Calculated properties

Calculations on ordered In0.75Al0.25P in P-43m with r2SCAN + SOC yield a thermoelectric power of the undoped crystal at 900 K of -440 μV K⁻¹. With r2SCAN + SOC, we obtain for MgBeSn2P4 in I-4 a thermoelectric power of the undoped crystal at 900 K of -84 μV K⁻¹. With HSE06 + SOC, we obtain for MgB2C2 in Cmce an intrinsic Seebeck coefficient along the a axis at 900 K of -297 μV K⁻¹, an undoped b-axis Seebeck coefficient at 900 K of 308 μV K⁻¹ and an intrinsic Seebeck coefficient along the c axis at 900 K of -71 μV K⁻¹. With r2SCAN + SOC, we obtain for BaCuScTe3 in Cmcm (remark: The undoped crystal's own electrons and holes change the coefficient by 10 μV/K or more up to 10¹⁹ per cm³ at 600 K and up to 10¹⁹ at 900 K, and the second set's often at heavier doping and lower temperature too. Those values hang on the gap, and on giving electrons and holes the same relaxation time. r2SCAN usually makes a gap too narrow. HSE06 gives these bands a gap of 0.60 eV) an intrinsic Seebeck coefficient along the a axis at room temperature of 88 μV K⁻¹, an intrinsic Seebeck coefficient along the a axis at 900 K of -29 μV K⁻¹, an undoped b-axis Seebeck coefficient at room temperature of 30 μV K⁻¹, an undoped b-axis Seebeck coefficient at 600 K of 20 μV K⁻¹ and an undoped b-axis Seebeck coefficient at 900 K of 44 μV K⁻¹. Calculations on MoSeS in P-3m1 with HSE06 + SOC yield an intrinsic Seebeck coefficient along the a axis at 900 K of -43 μV K⁻¹ and an intrinsic Seebeck coefficient along the c axis at 900 K of -655 μV K⁻¹. Calculations on Ba3In2O5Se in P4/mmm with r2SCAN + SOC (remark: The undoped crystal's own electrons and holes change the coefficient by 10 μV/K or more up to 10¹⁹ per cm³ at 900 K, and the second set's often at heavier doping and lower temperature too. Those values hang on the gap, and on giving electrons and holes the same relaxation time. r2SCAN usually makes a gap too narrow. HSE06 gives these bands a gap of 1.31 eV) yield a thermoelectric power of the undoped crystal at 600 K of -511 μV K⁻¹ and a thermoelectric power of the undoped crystal at 900 K of -362 μV K⁻¹. With r2SCAN + SOC, we obtain for Y2RhSbO7 in Imma a thermoelectric power of the undoped crystal at 900 K of -159 μV K⁻¹. Calculations on Ag2In2Te3S in C2 with r2SCAN + SOC (remark: The undoped crystal's own electrons and holes change the coefficient by 10 μV/K or more up to 10¹⁸ per cm³ at 600 K and up to 10¹⁹ at 900 K, and the second set's often at heavier doping and lower temperature too. Those values, of which some even have their sign reversed, hang on the gap, and on giving electrons and holes the same relaxation time. r2SCAN usually makes a gap too narrow. HSE06 gives these bands a gap of 0.94 eV) yield a thermopower S (undoped, best-conducting direction, 300 K) of -464 μV K⁻¹, a thermopower S (undoped, best-conducting direction, 600 K) of -290 μV K⁻¹, a thermopower S (undoped, best-conducting direction, 900 K) of -208 μV K⁻¹, an intrinsic thermopower along the second most conductive direction at room temperature of -702 μV K⁻¹, an intrinsic thermopower along the second most conductive direction at 600 K of -347 μV K⁻¹ and an intrinsic thermopower along the second most conductive direction at 900 K of -233 μV K⁻¹. With HSE06 + SOC, we obtain for Cd5ZnO6 in C2/m a thermoelectric power of the undoped crystal at 600 K of -574 μV K⁻¹ and a thermoelectric power of the undoped crystal at 900 K of -367 μV K⁻¹. With r2SCAN + SOC, we obtain for BiAlS3 in P21/c a thermopower S (undoped, best-conducting direction, 900 K) of 500 μV K⁻¹. With r2SCAN + SOC, we obtain for NbBr4 in C2/m (remark: The undoped crystal's own electrons and holes change the coefficient by 10 μV/K or more up to 10¹⁸ per cm³ at 600 K and up to 10¹⁹ at 900 K, and the second set's often at heavier doping and lower temperature too. Those values, of which some even have their sign reversed, hang on the gap, and on giving electrons and holes the same relaxation time. r2SCAN usually makes a gap too narrow. HSE06 gives these bands a gap of 1.75 eV; The holes are so heavy that they may hop rather than move in bands, which the calculation assumes) a thermopower S (undoped, best-conducting direction, 600 K) of -936 μV K⁻¹, a thermopower S (undoped, best-conducting direction, 900 K) of -653 μV K⁻¹, an intrinsic thermopower along the second most conductive direction at 600 K of -566 μV K⁻¹, an intrinsic thermopower along the second most conductive direction at 900 K of -371 μV K⁻¹, an intrinsic S at T = 600 K along the principal axis with the smallest σ of -797 μV K⁻¹ and an intrinsic S at T = 900 K along the principal axis with the smallest σ of -568 μV K⁻¹. With r2SCAN + SOC, we obtain for cinnabar HgTe (remark: The undoped crystal's own electrons and holes change the coefficient by 10 μV/K or more up to 10¹⁸ per cm³ at 600 K and up to 10¹⁹ at 900 K, and the second set's often at heavier doping and lower temperature too. Those values, of which some even have their sign reversed, hang on the gap, and on giving electrons and holes the same relaxation time. r2SCAN usually makes a gap too narrow. HSE06 gives these bands a gap of 0.89 eV) an intrinsic Seebeck coefficient along the a axis at 600 K of -248 μV K⁻¹, an intrinsic Seebeck coefficient along the a axis at 900 K of -165 μV K⁻¹, an intrinsic Seebeck coefficient along the c axis at 600 K of -596 μV K⁻¹ and an intrinsic Seebeck coefficient along the c axis at 900 K of -438 μV K⁻¹. Calculations on Bi2Sn4Se7 in C2/m with HSE06 + SOC yield a thermoelectric power of the undoped crystal at room temperature of -59 μV K⁻¹, a thermoelectric power of the undoped crystal at 600 K of -51 μV K⁻¹ and a thermoelectric power of the undoped crystal at 900 K of -43 μV K⁻¹. Calculations on ordered RuSb0.5As1.5 in Pm with r2SCAN + SOC (remark: The undoped crystal's own electrons and holes change the coefficient by 10 μV/K or more up to 10¹⁹ per cm³ at 600 K and up to 10²⁰ at 900 K, and the second set's often at heavier doping and lower temperature too. Those values hang on the gap, and on giving electrons and holes the same relaxation time. r2SCAN usually makes a gap too narrow. HSE06 gives these bands a gap of 0.64 eV) yield a thermoelectric power of the undoped crystal at room temperature of 174 μV K⁻¹, a thermoelectric power of the undoped crystal at 600 K of 75 μV K⁻¹ and a thermoelectric power of the undoped crystal at 900 K of 31 μV K⁻¹. With r2SCAN + SOC, we obtain for KCuO in I4/mmm (remark: The undoped crystal's own electrons and holes change the coefficient by 10 μV/K or more up to 10¹⁸ per cm³ at 900 K, and the second set's often at heavier doping and lower temperature too. Those values hang on the gap, and on giving electrons and holes the same relaxation time. r2SCAN usually makes a gap too narrow; The holes are so heavy that they may hop rather than move in bands, which the calculation assumes) a thermoelectric power of the undoped crystal at 900 K of -885 μV K⁻¹. With r2SCAN + SOC, we obtain for RhBi2 in P-1 (remark: The undoped crystal's own electrons and holes change the coefficient by 10 μV/K or more up to 10²¹ per cm³ at 300 K, up to 10²¹ at 600 K and up to 10²¹ at 900 K, and the second set's often at heavier doping and lower temperature too. Those values hang on the overlap, and on giving electrons and holes the same relaxation time. HSE06 gives these bands no gap) a thermopower S (undoped, best-conducting direction, 300 K) of -10 μV K⁻¹, a thermopower S (undoped, best-conducting direction, 600 K) of -20 μV K⁻¹, a thermopower S (undoped, best-conducting direction, 900 K) of -26 μV K⁻¹, an intrinsic thermopower along the second most conductive direction at room temperature of 23 μV K⁻¹, an intrinsic thermopower along the second most conductive direction at 600 K of 46 μV K⁻¹ and an intrinsic thermopower along the second most conductive direction at 900 K of 61 μV K⁻¹.